formula & space group & case & functional & remark & result & experimental value \\
\hline
La2NiPt3Zn4 & P-4m2 & - & r²SCAN & - & real part of the dielectric function at 633 nm -6.6; imaginary dielectric function ε$_2$(633 nm) 15 & - \\
Mg4Ag6InHg & P2/m & 1 + 1 superlattice & OFR2 & - & density of states within about 0.4 eV of the Fermi energy 0.246 states/eV per atom & - \\
GaSeBr & No. 31 & - & r²SCAN+rVV10 & - & Ga–Br nearest-neighbor distance 2.29 angstrom; Ga–Se nearest-neighbor distance 2.43 angstrom & - \\
Ba$_3$InO$_4$F & No. 140 & - & r²SCAN & - & min. optical phonon freq. at Γ (imag. as negative) -40.09 1/cm & - \\
Ba$_7$Sn(BO$_3$)$_6$ & No. 148 & - & r²SCAN & - & average electron effective mass 0.72 m_0 & - \\
WMoAuAl5 & Pmm2 & - & PET-MAD-S 1.6 (machine-learned potential) & - & min. optical phonon freq. at Γ (imag. as negative) 74.39 1/cm & - \\
β-LiGaO$_2$ & - & - & r²SCAN & of the electrons alone, at long wavelengths & RI 1.76; Δn 0.0315 & refractive index = 1.6925 (single crystal, at 2800 nm, least principal value) \\
cadmium selenide (100) (F$\bar{4}$3m) deposited on actinium oxybromide (001) (P4/nmm) & - & - & r²SCAN+rVV10 with HSE06 band edges & - & VBO (CdSe − AcOBr) 1.60 eV; CBO (CdSe − AcOBr) -2.19 eV & - \\
CsNa(BH$_4$)$_2$ & No. 166 & - & r²SCAN & - & magnitude of the Na quadrupole coupling constant 0.136 MHz; highest ν$_{NQR}$(Na) 0.068 MHz; main component V$_{zz}$ of the EFG tensor at B -0.38 ×10²¹ V/m²; B quadrupolar asymmetry parameter η$_Q$ 0.00; magnitude of the B quadrupole coupling constant 0.375 MHz; highest ν$_{NQR}$(B) 0.187 MHz & - \\
Mg$_2$InBi$_2$ & No. 127 & - & r²SCAN+rVV10 & - & ω$_p$ 5.11 eV; root-mean-square Fermi velocity 8.69 ×10⁵ m/s; λ × ρ$_0$ 18.6 ×10⁻¹⁶ Ω m²; ħω_p,min 3.26 eV; max. plasma freq. 7.55 eV; ρλ along the most favorable axis 9.95 ×10⁻¹⁶ Ω m² & - \\
V$_{13}$Fe$_3$ & No. 38 & - & r²SCAN & - & V 3d partial density of states at the Fermi level per eV per V atom 0.89; Fe 3d partial density of states at the Fermi level per eV per Fe atom 0.44 & - \\
C$_5$H$_5$ClN$_4$ & No. 64 & - & r²SCAN+rVV10 & - & electron effective mass for density of states calculations 3.7 m_0; CB effective density of states at 300 K 1.8e+20 cm^-3; CB1–CB2 separation 0.00 eV; hole effective mass 2.7 m_0; m*$_{DOS}$,h 4.4 m_0; valence band effective density of states N$_v$ at 300 K 2.3e+20 cm^-3 & - \\